Calculated properties

crystal	symmetry	system	functional	maximum PF/τ at 300 K [×10¹⁰ W/(m K² s)]	maximum PF/τ at 600 K [×10¹⁰ W/(m K² s)]	maximum PF/τ at 900 K [×10¹⁰ W/(m K² s)]
Ba3P2O8	R-3m	electrons as charge carriers	HSE06 + spin-orbit coupling	12	31	49